Calculated properties

compound	space group	functional	result
MgZn4S5	P3m1	r²SCAN	electron Frohlich coupling 0.611; electron polaron binding 27 meV; electron polaron mass 0.24 m_e; mean longitudinal polar phonon 44 meV
Na2O2 (sodium peroxide)	P-62m	r²SCAN	electron Frohlich coupling 3.51; electron polaron binding 181 meV; electron polaron mass 1.8 m_e; hole Frohlich coupling 7.01; mean longitudinal polar phonon 49 meV
CaAl2S4 (calcium thioaluminate)	Fddd	r²SCAN	electron Frohlich coupling 1.91; electron polaron binding 77 meV; electron polaron mass 1.1 m_e; hole Frohlich coupling 2.23; hole polaron binding 91 meV; hole polaron mass 1.6 m_e
Mg2Sn2As3P	C2	r²SCAN+rVV10 and r²SCAN	electron Frohlich coupling 0.149; electron polaron binding 5.3 meV; electron polaron mass 0.11 m_e; hole Frohlich coupling 0.287; hole polaron binding 10 meV; mean longitudinal polar phonon 35 meV
ordered Mg0.25Cd0.75Te	I-42m	r²SCAN+rVV10 and r²SCAN	electron Frohlich coupling 0.396; electron polaron binding 8.8 meV; electron polaron mass 0.13 m_e; hole Frohlich coupling 0.903; hole polaron binding 20 meV; hole polaron mass 0.82 m_e
C16H10CdCl2N10S2	P-1	r²SCAN+rVV10 and r²SCAN	electron Frohlich coupling 5.74; mean longitudinal polar phonon 23 meV
La4NS3Cl3	P6_3mc	r²SCAN	electron Frohlich coupling 4.96; electron polaron binding 203 meV; hole Frohlich coupling 3.24; hole polaron binding 128 meV; mean longitudinal polar phonon 38 meV
MgZnSeS	R3m	r²SCAN	electron Frohlich coupling 0.585; electron polaron binding 24 meV; electron polaron mass 0.20 m_e; hole Frohlich coupling 1.24; hole polaron binding 51 meV; hole polaron mass 1.0 m_e